DFT results

* K3SeO4H [P-43m, No. 215]: r²SCAN cell volume (9 atoms) 173.9 Å³
* Sr3Nd2Sn4 intermetallic [P2_1/c, No. 14]: r²SCAN cell volume 612.0 Å³, number of atoms in the cell 18, volume per atom 34.00 Å³
* Sr3Zn3BiAs2H3 [R3, No. 146]: PBEsol+U cell volume (hexagonal axes, Z = 3) 688.7 Å³
* nickel molybdate (NiMoO4) [I4_1md, No. 109]: r²SCAN+U cell volume (Z = 4) 258.2 Å³, volume per atom 10.76 Å³
* copper chromium selenide (Cu2CrSe4) [I-42m, No. 121]: GGA-PBE cell volume (14 atoms) 342.3 Å³
* HfFeRhAl [F-43m]: MACE-MPA-0 (machine-learned potential) cell volume 232.8 Å³, number of formula units Z 4
* strontium lanthanum copper oxide (SrLa2Cu3O7) [Pbam, No. 55]: r²SCAN+U cell volume (Z = 2) 332.0 Å³, volume per atom 12.77 Å³
* Nb2AlGeSb2 [Amm2, No. 38]: r²SCAN cell volume (12 atoms) 253.9 Å³, volume per atom 21.16 Å³
* infinite-layer SrCuO2 [P4/mmm]: LDA cell volume 50.16 Å³, number of formula units Z 1
* NbFeAl intermetallic [Imma, No. 74]: r²SCAN cell volume (Z = 4) 174.4 Å³, volume per atom 14.53 Å³
* rock-salt SnSe [Fm-3m]: LDA cell volume (Z = 4) 203.7 Å³, volume per atom 25.47 Å³
* Cd3S2Se [P-4m2, No. 115]: GGA-PBEsol cell volume (12 atoms) 310.9 Å³